monoclinic LaLuY₂O₆ (Pm) (+0.5% axial strain in the [100] direction) was studied in r²SCAN+rVV10+SOC, where its volume equals 14 Å³/atom.
Within r²SCAN+SOC, holes in tetragonal Ba₃SnO₅ (I4/mcm) is found to have a Seebeck coefficient at 300 K (doping 1e+18 per cm³) of 739 μV/K, a Seebeck coefficient at 300 K (doping 1e+19 per cm³) of 541 μV/K, a Seebeck coefficient at 300 K (doping 1e+20 per cm³) of 345 μV/K and a Seebeck coefficient at 300 K (doping 1e+21 per cm³) of 158 μV/K.
monoclinic C₁₄H₁₆N₂O₃S (Pc) was studied in r²SCAN+rVV10, where its energy above hull equals 202 meV/atom, its cohesive energy equals 4.82 eV/atom and its density equals 1.44 g/cm³.
Within DFT-LDA, monoclinic HfZrSeS₅ (Pm) is found to have a computed smallest direct gap of 0.931 eV.